First-principles data

* AgMg2InSe4 (silver magnesium indium selenide) [#8], (31-3) face: r2SCAN+rVV10 specific surface energy 0.54 J/m^2
* KNaBi2Te4 (potassium sodium bismuth telluride) [#166], (0001) face: r2SCAN+rVV10 specific surface energy 0.43 J/m^2
* Fe5Co intermetallic [#65], (041) face: DFT (r2SCAN) specific surface energy 2.78 J/m^2
* U2PdGa3 [Cm], (20-1) surface: DFT (r2SCAN) specific surface energy 1.27 J/m^2
* TaMo6 intermetallic [#166], (0001) face, 12.7 Å thin film: DFT (PBEsol) specific surface energy 3.59 J/m^2
* Mn2ZnC (manganese zinc carbide) [#166], (11-20) face, 5.6 Å thin film: DFT (r2SCAN) (remark: doubtful) specific surface energy 2.03 J/m^2
* TiMoN (titanium molybdenum nitride) [#109], (110) face, 4.4 Å thin film: DFT (r2SCAN) specific surface energy 2.86 J/m^2
* CuAmO2 [P63/mmc], (11-20) surface: r2SCAN+U specific surface energy 0.79 J/m^2